Calculated properties

Compound & Space group & System & Functional & Remark & Result \\
\hline
SrBaPBr & R3m & - & LAK & - & effective mass of electrons 0.68 m_0 \\
NpO2F2 & - & freestanding sheet, two layers, parallel, O over F & r²SCAN+rVV10 & - & max. atomic spin moment m_s 1.108 μ_B; bilayer E_bind per unit area 0.179 J m⁻² \\
Zr2SeTe3 & Pm & freestanding sheet, 2 layers & r²SCAN+D3(BJ) & - & cleavage energy 0.37 J m⁻² \\
LuCuSi & P63/mmc & (0001) surface, ending in Lu over CuSi & r2SCAN & - & vacuum work function 3.40 eV \\
LaSb3O9 & Cmcm & La on the Sb site, site 4a at 0 0 0 & r²SCAN with HSE06 band edges & further charges may be stable & no. of unpaired e⁻ (charge -1) 1; no. of unpaired e⁻ (charge -2) 0.00 \\
Ga3NiY2 & Pmm2 & - & r2SCAN & - & D(E_F) 0.50 per eV per atom \\
CsLiSnSe2 & C2/m & - & r²SCAN+rVV10 & - & effective mass of electrons 0.34 m_0 \\
InZr2C MAX phase(20-21) & - & - & PBEsol & - & E_surf 1.95 J m⁻² \\